First-principles data

Ca6Ni3Pd2Rh (Immm) by GGA-PBEsol -> volume 19.6 Å³ per atom
FeCo₄Pt₈ (C2/m), at 8 GPa by CHGNet 0.3.0 (machine-learned potential) -> volume 13.5 Å³ per atom
Cu2CdGeSe2Te2 (C2), -0.8% biaxial strain in the (010) plane by MACE-MPA-0 (machine-learned potential) -> volume 26.7 Å³ per atom
CrNi₂Pt₉ (P4/mmm) by r²SCAN -> volume 14.5 Å³ per atom
Sc₃RuCu₂ (P4/mmm) by r²SCAN -> volume 16.8 Å³ per atom
CdSiP₂ chalcopyrite by TPSS -> volume 21.5 Å³ per atom
Cd3ZnS2Te2 (R3m) by GGA-PBEsol -> volume 27.7 Å³ per atom
V3WMn2 (P4/mmm) by r²SCAN -> volume 13.7 Å³ per atom
Ru₃Rh₁₃ (Amm2) by r²SCAN -> volume 13.7 Å³ per atom
In₃CuO (P4/mbm) by LDA -> volume 18.3 Å³ per atom
MgZnO2 (P3m1) by r²SCAN -> volume 10.7 Å³ per atom
RhPdZn₂ (P4/mmm) by r²SCAN -> volume 13.6 Å³ per atom
Ti₆GaSb (Pm-3) by r²SCAN -> volume 17.0 Å³ per atom
BeSi3B21As3 (P1) by r²SCAN+rVV10 -> volume 10.0 Å³ per atom
LaTiSb₃ (Pbcm) by r²SCAN+rVV10 -> volume 26.6 Å³ per atom
BePH (C2/m) by r²SCAN+rVV10 -> volume 12.7 Å³ per atom